crystal & symmetry & theory & result \\
\hline
NbAsP & P4/nmm, #129 & r2SCAN meta-GGA & volume of the conventional unit cell 97.52 Å³; number of atoms in the cell 6 \\
Lu$_2$Ni$_2$Al & Immm, #71 & HISS & unit cell volume (10 atoms) 177.0 Å³; volume per atom 17.70 Å³ \\
NdRu2Zn2B & P4/mmm & DFT (PBE) & volume of the unit cell 97.32 Å³; number of formula units Z 1 \\
V$_3$Mo$_5$ & P4/mmm, #123 & SG4 & unit cell volume (8 atoms) 115.2 Å³; volume per atom 14.41 Å³ \\
AgCuS2 & P21/c & DFT (PBE) & unit cell volume (Z = 2) 155.4 Å³ \\
PbBi$_2$S$_4$ & R-3m, #166 & DFT (PBEsol) & unit-cell volume (hexagonal axes) 540.3 Å³; number of atoms in the cell 21; volume per atom 25.73 Å³ \\
Cu$_2$HgTiSe$_2$Te$_2$ & Fmm2, #42 & DFT-LDA & unit-cell volume 794.2 Å³; number of atoms in the cell 32; volume per atom 24.82 Å³ \\
Co$_3$RuAl$_2$ & P4mm, #99 & PET-OMat-S (machine-learned potential) & volume of the unit cell 73.25 Å³; number of atoms in the cell 6; volume per atom 12.21 Å³ \\
MgHfO3 & Cmce & DFT (PBE) & volume of the conventional unit cell (40 atoms) 495.6 Å³ \\
rock-salt InN & Fm-3m & DFT-LDA & volume of the conventional unit cell 97.75 Å³; number of formula units Z 4 \\
CaPbF$_4$ & P2$_1$/m, #11 & DFT (PBEsol) & conventional cell volume 169.3 Å³; number of atoms in the cell 12 \\
KCrCl3 & P21/c & r2SCAN+rVV10 & cell volume 477.8 Å³; number of formula units Z 4; volume per atom 23.89 Å³ \\
PbMn$_2$Cl$_6$ & P-31m, #162 & r2SCAN meta-GGA & unit-cell volume 230.6 Å³; number of formula units Z 1 \\
Au$_3$Ag$_2$In$_2$Sn$_3$ & Pm, #6 & r2SCAN meta-GGA & unit-cell volume (10 atoms) 226.8 Å³ \\
KLiTe & P4/nmm, #129 & DFT-LDA & cell volume 165.1 Å³; number of atoms in the cell 6 \\
TiSiC$_2$ & P-4m2, #115 & DFT (PBEsol) & volume of the conventional unit cell (4 atoms) 46.53 Å³; volume per atom 11.63 Å³ \\
HfZr$_3$S$_8$ & I-42m, #121 & DFT (PBE) & cell volume V 503.7 Å³; number of atoms in the cell 24; volume per atom 20.99 Å³ \\
RaSn & Cmcm & r2SCAN meta-GGA & unit cell volume 344.4 Å³; number of formula units Z 4 \\
Au3Cu & I4/mmm & SevenNet-0 (machine-learned potential) & unit-cell volume (8 atoms) 133.5 Å³; volume per atom 16.68 Å³ \\
Li4SeS2 & Cm & r2SCAN meta-GGA & unit cell volume 252.7 Å³; number of formula units Z 2 \\
Fe$_2$O$_3$ (ferric oxide) & C2, #5 & r2SCAN+U & conventional cell volume (30 atoms) 319.2 Å³ \\
ScPd6Ge & Amm2 & r2SCAN meta-GGA & conventional cell volume (16 atoms) 244.8 Å³ \\
LiInS$_2$ (lithium thioindate) & P3m1, #156 & SevenNet-l3i5 (machine-learned potential) & unit cell volume (Z = 3) 287.6 Å³; volume per atom 23.96 Å³ \\
Gd3CsNa2S6 & C2/m & SevenNet-0 (machine-learned potential) & volume of the conventional unit cell (Z = 2) 636.9 Å³; volume per atom 26.54 Å³ \\